DFT results

Sn₃O₁₃P₃ [P2₁/m, #11] was studied in r²SCAN, where its states at Fermi level with spin-orbit coupling equals 0.08 per eV per atom.
Within HSE, RbNaB2Br8 [R-3] is found to have a theoretical least direct gap of 5.91 eV, a theoretical band gap with spin-orbit coupling of 5.77 eV and a theoretical least direct gap with spin-orbit coupling of 5.77 eV.